Calculated properties

We ran r²SCAN+rVV10 on Rb2ScPaSe4 (P2/m) and found that its absolute local spin moment on Sc including SOC is 0.22 Bohr magnetons and its absolute local spin moment on Pa including SOC is 1.06 Bohr magnetons.
We ran r²SCAN+D3(BJ) on C₄H₅N₃O₅ (P1̄) (pressure: 2 GPa) (remark: doubtful) and found that its average electron effective mass is 4.83 m_e.